Computed values

Q: What does DFT (r2SCAN) give for BiMoO4F [#12]?
A: The isochoric heat capacity (50 K) is 44.1 J/(mol K), the isochoric heat capacity (100 K) is 81.2 J/(mol K), the isochoric heat capacity (200 K) is 119.7 J/(mol K), the isochoric heat capacity (298 K) is 138.6 J/(mol K), the isochoric heat capacity (600 K) is 161.7 J/(mol K) and the isochoric heat capacity (1000 K) is 169.4 J/(mol K).

Q: What does r2SCAN+U give for Mg6ZnVO8 [P4/mmm]?
A: The isochoric heat capacity (50 K) is 13 J/(mol K), the isochoric heat capacity (100 K) is 82 J/(mol K), the isochoric heat capacity (200 K) is 227 J/(mol K), the isochoric heat capacity (298 K) is 302 J/(mol K), the isochoric heat capacity (600 K) is 371 J/(mol K) and the isochoric heat capacity (1000 K) is 389 J/(mol K).

Q: What does DFT (r2SCAN) give for Sr3MgPtO6 [R-3c]?
A: The isochoric heat capacity (50 K) is 36 J/(mol K), the isochoric heat capacity (100 K) is 103 J/(mol K), the isochoric heat capacity (200 K) is 186 J/(mol K), the isochoric heat capacity (298 K) is 224 J/(mol K), the isochoric heat capacity (600 K) is 260 J/(mol K) and the isochoric heat capacity (1000 K) is 268 J/(mol K).

Q: What does r2SCAN+U give for Sr2MnAsO6 [#87]?
A: The isochoric heat capacity (50 K) is 28 J/(mol K), the isochoric heat capacity (100 K) is 85 J/(mol K), the isochoric heat capacity (200 K) is 161 J/(mol K), the isochoric heat capacity (298 K) is 198 J/(mol K), the isochoric heat capacity (600 K) is 234 J/(mol K) and the isochoric heat capacity (1000 K) is 244 J/(mol K).

Q: What does r2SCAN+U give for the aluminum vanadium oxide AlVO3 [#2]?
A: The isochoric heat capacity (50 K) is 3.5 J/(mol K), the isochoric heat capacity (100 K) is 20.5 J/(mol K), the isochoric heat capacity (200 K) is 61.5 J/(mol K), the isochoric heat capacity (298 K) is 86.5 J/(mol K), the isochoric heat capacity (600 K) is 113.0 J/(mol K) and the isochoric heat capacity (1000 K) is 120.0 J/(mol K).

Task: estimate the DFT (r2SCAN) result for MgNi3B2 [P6422].
Answer: isochoric heat capacity (50 K) 12.0 J/(mol K), isochoric heat capacity (100 K) 48.0 J/(mol K), isochoric heat capacity (200 K) 96.0 J/(mol K), isochoric heat capacity (298 K) 118.8 J/(mol K), isochoric heat capacity (600 K) 140.4 J/(mol K) and isochoric heat capacity (1000 K) 146.4 J/(mol K)

Task: estimate the r2SCAN+rVV10 result for ordered Cd0.5Zn0.5Se [#31].
Answer: isochoric heat capacity (50 K) 19.4 J/(mol K), isochoric heat capacity (100 K) 35.2 J/(mol K), isochoric heat capacity (200 K) 45.2 J/(mol K), isochoric heat capacity (298 K) 47.8 J/(mol K), isochoric heat capacity (600 K) 49.4 J/(mol K) and isochoric heat capacity (1000 K) 49.6 J/(mol K)

Q: What does r2SCAN+U+rVV10 give for cesium hexachloromolybdate(IV) (Cs2MoCl6) [#225]?
A: The isochoric heat capacity (50 K) is 96.3 J/(mol K), the isochoric heat capacity (100 K) is 157.5 J/(mol K), the isochoric heat capacity (200 K) is 200.7 J/(mol K), the isochoric heat capacity (298 K) is 212.4 J/(mol K), the isochoric heat capacity (600 K) is 221.4 J/(mol K) and the isochoric heat capacity (1000 K) is 223.2 J/(mol K).

Q: What does DFT (r2SCAN) give for Ca2LuRuO6 [P21/c]?
A: The isochoric heat capacity (50 K) is 28 J/(mol K), the isochoric heat capacity (100 K) is 85 J/(mol K), the isochoric heat capacity (200 K) is 161 J/(mol K), the isochoric heat capacity (298 K) is 198 J/(mol K), the isochoric heat capacity (600 K) is 234 J/(mol K) and the isochoric heat capacity (1000 K) is 244 J/(mol K).

Q: What does r2SCAN+rVV10 give for Cs3Ho2Br9 [R-3c]?
A: The isochoric heat capacity (50 K) is 221 J/(mol K), the isochoric heat capacity (100 K) is 298 J/(mol K), the isochoric heat capacity (200 K) is 335 J/(mol K), the isochoric heat capacity (298 K) is 343 J/(mol K), the isochoric heat capacity (600 K) is 347 J/(mol K) and the isochoric heat capacity (1000 K) is 349 J/(mol K).

Q: What does DFT (r2SCAN) give for RbF [Pm-3m]?
A: The isochoric heat capacity (50 K) is 20.4 J/(mol K), the isochoric heat capacity (100 K) is 37.0 J/(mol K), the isochoric heat capacity (200 K) is 46.0 J/(mol K), the isochoric heat capacity (298 K) is 48.0 J/(mol K), the isochoric heat capacity (600 K) is 49.4 J/(mol K) and the isochoric heat capacity (1000 K) is 49.8 J/(mol K).
As measured, RbF (rock salt, Fm-3m) has a heat capacity of 50.72 J/(mol K) (300 K).

Q: What does DFT (r2SCAN) give for VFeRuAl [F-43m]?
A: The isochoric heat capacity (50 K) is 7.6 J/(mol K), the isochoric heat capacity (100 K) is 37.6 J/(mol K), the isochoric heat capacity (200 K) is 74.0 J/(mol K), the isochoric heat capacity (298 K) is 86.8 J/(mol K), the isochoric heat capacity (600 K) is 96.4 J/(mol K) and the isochoric heat capacity (1000 K) is 98.4 J/(mol K).

Q: What does r2SCAN+rVV10 give for the lead tin telluride PbSnTe2 [#166]?
A: The isochoric heat capacity (50 K) is 69.6 J/(mol K), the isochoric heat capacity (100 K) is 90.4 J/(mol K), the isochoric heat capacity (200 K) is 97.2 J/(mol K), the isochoric heat capacity (298 K) is 98.8 J/(mol K), the isochoric heat capacity (600 K) is 99.6 J/(mol K) and the isochoric heat capacity (1000 K) is 99.6 J/(mol K).

Task: estimate the r2SCAN+rVV10 result for the barium chromium sulfide Ba2CrS3 [#62].
Answer: isochoric heat capacity (50 K) 51.0 J/(mol K), isochoric heat capacity (100 K) 99.6 J/(mol K), isochoric heat capacity (200 K) 132.6 J/(mol K), isochoric heat capacity (298 K) 141.6 J/(mol K), isochoric heat capacity (600 K) 147.6 J/(mol K) and isochoric heat capacity (1000 K) 148.8 J/(mol K)

Q: What does DFT (r2SCAN) give for La7GdO12 [I212121]?
A: The isochoric heat capacity (50 K) is 84 J/(mol K), the isochoric heat capacity (100 K) is 216 J/(mol K), the isochoric heat capacity (200 K) is 370 J/(mol K), the isochoric heat capacity (298 K) is 430 J/(mol K), the isochoric heat capacity (600 K) is 480 J/(mol K) and the isochoric heat capacity (1000 K) is 492 J/(mol K).

Q: What does DFT (r2SCAN) give for W3Mn3C [Fd-3m]?
A: The isochoric heat capacity (50 K) is 35.7 J/(mol K), the isochoric heat capacity (100 K) is 88.9 J/(mol K), the isochoric heat capacity (200 K) is 133.7 J/(mol K), the isochoric heat capacity (298 K) is 150.5 J/(mol K), the isochoric heat capacity (600 K) is 167.3 J/(mol K) and the isochoric heat capacity (1000 K) is 171.5 J/(mol K).